Computed values

monoclinic GaTe (C2/m), holes by HSE06+SOC -> 600 K Seebeck coefficient when doped to 1e+18 carriers per cubic centimeter 560 uV/K, 600 K Seebeck coefficient when doped to 1e+19 carriers per cubic centimeter 363 uV/K, 600 K Seebeck coefficient when doped to 1e+20 carriers per cubic centimeter 174 uV/K, 600 K Seebeck coefficient when doped to 1e+21 carriers per cubic centimeter 45 uV/K
MgNb2O6 (P42/mnm), electrons by r2SCAN+SOC -> maximum power factor per unit relaxation time (PF/τ) at 300 K 15 ×10¹⁰ W/(m K² s), maximum power factor per unit relaxation time (PF/τ) at 600 K 30 ×10¹⁰ W/(m K² s), maximum power factor per unit relaxation time (PF/τ) at 900 K 42 ×10¹⁰ W/(m K² s)
Al2SnSe4 (Cccm) by r2SCAN+rVV10 -> hydrostatic pressure coefficient of the energy gap -31.6 meV/GPa, computed band gap volume deformation potential 1.25 eV, computed derivative of the smallest direct gap with respect to ln V 1.25 eV, bulk modulus (K) 39.5 GPa
Ti4AgAu (P4/mmm) by r²SCAN -> real part of the relative permittivity at 633 nm -1.3, absorptive part ε2 of the complex permittivity for 633 nm light 27
CoCrHf (No. 38) by r²SCAN -> formation enthalpy -0.08 eV/atom
Sc2NiAl (Pmm2) by HSE -> min. optical phonon freq. at Γ (imag. as negative) 80.87 cm^-1
Sn3Pd4Ba2Sb (No. 115) by r²SCAN -> imaginary dielectric function ε2 (interband only) at 0.5 eV 66, imaginary dielectric function ε2 (interband only) at 0.75 eV 41, imaginary dielectric function ε2 (interband only) at 1 eV 33, imaginary dielectric function ε2 (interband only) at 1.25 eV 32, imaginary dielectric function ε2 (interband only) at 1.5 eV 22, imaginary dielectric function ε2 (interband only) at 2 eV 10
Pt2RuSc3 (No. 123), (110) slab, 9.3 Å film by HSEsol -> computed energy band gap 0.00 eV